First-principles data

Ag2RhBr6 (space group P-31m) | r2SCAN+rVV10 | volume of the conventional unit cell: 238.6 Å³ | number of formula units Z: 1
CsRb3V2F12 (space group P-4m2) | PBE+U | cell volume (18 atoms): 351.9 Å³